First-principles data

r2SCAN+U shifted to the HSE06 gap predicts that UBaRbO₄ in I4mm has a refractive index in the long-wavelength limit of 1.90, a high-frequency dielectric constant of 3.59, an optical constant n at 589 nm of 1.93, a long-wavelength Δn of 0.084, a birefringence Δn at 589 nm of 0.087 and an Abbe number (ν_d) of 36.
r2SCAN shifted to the HSE06 gap gives erbium(III) sulfide in Pnma a refractive index in the long-wavelength limit of 2.66, a high-frequency dielectric constant of 7.05, an optical constant n at 589 nm of 2.93, a long-wavelength Δn of 0.065, a birefringence Δn at 589 nm of 0.124 and a direct absorption onset at α = 1 μm⁻¹ of 2.09 eV.
r2SCAN shifted to the HSE06 gap+SOC gives PaRbN₂ in R-3m a refractive index in the long-wavelength limit of 2.37, a high-frequency dielectric constant of 5.60, an optical constant n at 589 nm of 2.50, a long-wavelength Δn of 0.329, a birefringence Δn at 589 nm of 0.398 and an Abbe number (ν_d) of 13.
r2SCAN+rVV10 shifted to the HSE06 gap gives AgAsS3 in Pnma a refractive index in the long-wavelength limit of 2.56, a high-frequency dielectric constant of 6.55, an optical constant n at 589 nm of 2.93, a long-wavelength Δn of 0.097, a birefringence Δn at 589 nm of 0.314 and a direct absorption onset at α = 1 μm⁻¹ of 2.13 eV.
r2SCAN shifted to the HSE06 gap gives Pr₃Si₆N₁₁ in P4bm a refractive index in the long-wavelength limit of 2.20, a high-frequency dielectric constant of 4.84, an optical constant n at 589 nm of 2.26, a long-wavelength Δn of 0.061, a birefringence Δn at 589 nm of 0.064 and an Abbe number (ν_d) of 29.
r2SCAN+rVV10 shifted to the HSE06 gap predicts that In₂ZnSe₃S in P1 has a refractive index in the long-wavelength limit of 2.55, a high-frequency dielectric constant of 6.50, an optical constant n at 589 nm of 2.87, a long-wavelength Δn of 0.050, a birefringence Δn at 589 nm of 0.157 and a direct absorption onset at α = 1 μm⁻¹ of 2.11 eV.
r2SCAN shifted to the HSE06 gap gives AcMgON in Pca21 a refractive index in the long-wavelength limit of 2.25, a high-frequency dielectric constant of 5.05, an optical constant n at 589 nm of 2.40, a long-wavelength Δn of 0.059, a birefringence Δn at 589 nm of 0.129 and a direct absorption onset at α = 1 μm⁻¹ of 2.40 eV.
r2SCAN shifted to the HSE06 gap gives KCs₂AsO₄ in P2₁/m a refractive index in the long-wavelength limit of 1.65, a high-frequency dielectric constant of 2.71, an optical constant n at 589 nm of 1.67, a long-wavelength Δn of 0.013, a birefringence Δn at 589 nm of 0.014 and an Abbe number (ν_d) of 51.
r2SCAN+U shifted to the HSE06 gap gives CrBe₂RbF₈ in R-3 a refractive index in the long-wavelength limit of 1.41, a high-frequency dielectric constant of 1.99, an optical constant n at 589 nm of 1.42, a long-wavelength Δn of 0.004, a birefringence Δn at 589 nm of 0.004 and an Abbe number (ν_d) of 87.
r2SCAN shifted to the HSE06 gap predicts that beryllium diphosphide in P4₁2₁2 has a refractive index in the long-wavelength limit of 2.86, a high-frequency dielectric constant of 8.20, an optical constant n at 589 nm of 3.09, a long-wavelength Δn of 0.061, a birefringence Δn at 589 nm of 0.081 and a direct absorption onset at α = 1 μm⁻¹ of 2.67 eV.
r2SCAN+rVV10 shifted to the HSE06 gap gives Bi₂Au₂NaRb₃ in Pm a refractive index in the long-wavelength limit of 3.03, a high-frequency dielectric constant of 9.20, an optical constant n at 589 nm of 4.51, a long-wavelength Δn of 0.724, a birefringence Δn at 589 nm of 2.262 and a direct absorption onset at α = 1 μm⁻¹ of 1.47 eV.
r2SCAN shifted to the HSE06 gap gives CeBaK₂F₈ in I-4m2 a refractive index in the long-wavelength limit of 1.53, a high-frequency dielectric constant of 2.33, an optical constant n at 589 nm of 1.55, a long-wavelength Δn of 0.007, a birefringence Δn at 589 nm of 0.008 and an Abbe number (ν_d) of 37.